When Se4Sn3Sr (Pm) is calculated with r²SCAN+rVV10, the cell volume is 222.8 Å³ and the number of formula units Z is 1. We ran PET-OMat-S (machine-learned potential) on Cu3Ni2Sr (P6/mmm) and found that its volume of the unit cell (Z = 1) is 91.41 Å³. When La3MnSb (P4mm) is calculated with MACE-MPA-0 (machine-learned potential), the volume of the unit cell (5 atoms) is 143.0 Å³. We ran SevenNet-l3i5 (machine-learned potential) on Au2LiMn (Fm-3m) and found that its unit cell volume (16 atoms) is 257.9 Å³ and its volume per atom is 16.12 Å³. When Cs2Cu2CrTe4 (C2/m) is calculated with r2SCAN, the volume of the conventional unit cell is 549.7 Å³ and the number of atoms in the cell is 18. We ran PBE on LuO8Ta2Y (P2) and found that its unit cell volume (Z = 1) is 150.3 Å³. We ran PBE on rutile-type palladium(II) fluoride (P42/mnm) and found that its cell volume is 84.53 Å³ and its number of atoms in the cell is 6. We ran PBEsol on ordered Ga1.5In0.5O3 (Cm) and found that its unit cell volume is 229.1 Å³ and its number of atoms in the cell is 20. When F8Hg2PdTl (P-1) is calculated with r2SCAN, the cell volume is 193.6 Å³ and the number of formula units Z is 1. We ran HSE06 on GaUZn (P63/mmc) (remark: doubtful) and found that its cell volume (6 atoms) is 113.4 Å³. When Ca2Ni2Re (C2/m) is calculated with PBEsol, the conventional cell volume (Z = 2) is 184.5 Å³. When ClCs4I4Tl (I4) is calculated with PET-OMAD-S (machine-learned potential), the conventional cell volume (Z = 2) is 1007 Å³. We ran r²SCAN+rVV10 on CsZr9N12 (C2/m) and found that its unit cell volume is 711.5 Å³ and its number of atoms in the cell is 44. We ran vdW-DF-C09 on Cd2Pb2SSe2Te (Amm2) and found that its unit cell volume is 508.8 Å³ and its number of atoms in the cell is 16. When lead titanate (Amm2) is calculated with PBE, the unit cell volume is 130.6 Å³ and the number of atoms in the cell is 10. We ran PBE+D3 on GaInSSe (P3m1) and found that its conventional cell volume is 206.7 Å³ and its number of formula units Z is 2.